First-principles data

Measurements on NdSb (NaCl type, Fm-3m) find a formation enthalpy of -58.8 kcal/mol. r2SCAN+rVV10 predicts that NdSb [P4/mmm] (remark: 4f levels left out) has an E_hull of 327 meV atom⁻¹, an electronic density of states at the Fermi level N(EF) of 0.30 per eV per atom, a bare Sommerfeld coefficient of 1.42 mJ/(mol K²), a mass per unit volume of 7.74 g/cm^3 and a formation enthalpy with spin-orbit coupling of -1.117 eV/atom.
r2SCAN gives orthorhombic Ti6Ir5Cu [#71] an E_hull of 28 meV atom⁻¹, an E_coh per atom of 6.44 eV/atom, an electronic density of states at the Fermi level N(EF) of 0.89 per eV per atom, a bare Sommerfeld coefficient of 25.2 mJ/(mol K²), a mass per unit volume of 12.31 g/cm^3 and a formation enthalpy with spin-orbit coupling of -0.802 eV/atom.